Task: estimate the r2SCAN meta-GGA result for rhombohedral Sr2ZnTeO6 (R-3m).
Answer: volume of the conventional unit cell (hexagonal axes) 789.0 Å³, number of formula units Z 6 and volume per atom 13.15 Å³

Task: estimate the r2SCAN meta-GGA result for orthorhombic LaSnH (Cmcm).
Answer: unit cell volume (Z = 4) 255.4 Å³

Task: estimate the DFT (PBEsol) result for monoclinic TiVO4 (Pc).
Answer: unit cell volume 120.7 Å³, number of formula units Z 2 and volume per atom 10.06 Å³

Task: estimate the r2SCAN+rVV10 result for C30H30Dy2N2O16 (P-1).
Answer: volume of the conventional unit cell (80 atoms) 778.4 Å³

Q: What does DFT (PBE) give for orthorhombic VW2Ge2Si4 (Fmmm)?
A: The unit cell volume (36 atoms) is 505.1 Å³.

Q: What does revPBE give for antifluorite dilithium sulfide (Fm-3m)?
A: The unit cell volume is 197.0 Å³ and the number of atoms in the cell is 12.

Q: What does r2SCAN meta-GGA give for monoclinic ZnHgTe2 (Cm)?
A: The unit cell volume is 763.7 Å³, the number of formula units Z is 6 and the volume per atom is 31.82 Å³.

Task: estimate the HSE06 hybrid DFT result for cubic ScRuCoIn (F-43m).
Answer: unit-cell volume (Z = 4) 249.3 Å³

Task: estimate the r2SCAN meta-GGA result for hexagonal MgMnB4 (P6/mmm).
Answer: unit cell volume (6 atoms) 52.62 Å³

Q: What does DFT (PBE) give for trigonal Ga2PAs (P3m1)?
A: The unit cell volume (4 atoms) is 90.37 Å³.

Q: What does r2SCAN+rVV10 give for In2AsTe (P-3m1)?
A: The cell volume (Z = 2) is 257.3 Å³.

Task: estimate the r2SCAN meta-GGA result for tetragonal V4Pt5Au (P4/mmm).
Answer: cell volume V (10 atoms) 146.6 Å³

Q: What does rigid-ion Morse (force field) give for kyanite (Al2SiO5) (P-1)?
A: The conventional cell volume is 290.8 Å³ and the number of atoms in the cell is 32.

Task: estimate the r2SCAN+rVV10 result for rhombohedral Ti3Sn2O8 (R-3m).
Answer: unit cell volume (hexagonal axes, Z = 3) 585.4 Å³ and volume per atom 15.01 Å³

Task: estimate the r2SCAN meta-GGA result for hexagonal Hf6CoSb2 (P-62m).
Answer: cell volume 183.6 Å³ and number of formula units Z 1

Q: What does SevenNet-0 (machine-learned potential) give for AlCoNiCu (Pmmm) (remark: doubtful: it relaxed to a cell whose proportions differ from the given one's by over 8%)?
A: The unit cell volume is 46.37 Å³, the number of atoms in the cell is 4 and the volume per atom is 11.59 Å³.